Simulation summary

Task: estimate the r2SCAN with HSE06 band edges result for v$_{\mathrm{Ba}}$ in ordered Ba$_{0.5}$Sr$_{0.5}$O in R-3m (growth conditions most conducive to defect formation).
Answer: formation energy at the VBM for charge state 0 2.81 eV, formation energy at the VBM for charge state -1 3.21 eV and formation energy at the VBM for charge state -2 4.19 eV

Q: What does r2SCAN with HSE06 band edges give for S$_{\mathrm{N}}$ in Zr$_{3}$O$_{3}$N$_{2}$ in Cmcm (growth conditions most conducive to defect formation)?
A: The formation energy at the VBM for charge state -1 is 6.94 eV, the formation energy at the VBM for charge state -2 is 11.17 eV and the formation energy at the VBM for charge state -3 is 14.25 eV.

Task: estimate the r2SCAN with HSE06 band edges result for O$_{\mathrm{i}}$ in Pb$_{6}$B$_{10}$O$_{21}$ in P-1 (growth conditions most conducive to defect formation) (remark: further charges may be stable).
Answer: formation energy at the VBM for charge state +2 1.43 eV, formation energy at the VBM for charge state +1 2.00 eV, formation energy at the VBM for charge state 0 2.48 eV, formation energy at the VBM for charge state -1 3.83 eV and formation energy at the VBM for charge state -2 5.67 eV

Task: estimate the r2SCAN+rVV10 with HSE06 band edges result for F$_{\mathrm{Se}}$ in SnCuLa$_{3}$Se$_{7}$ in P6$_{3}$ (6c site (0.1, 0.25, 0.47), most favorable growth conditions for this defect).
Answer: formation energy at the VBM for charge state +1 0.66 eV, formation energy at the VBM for charge state 0 2.72 eV and formation energy at the VBM for charge state -1 4.18 eV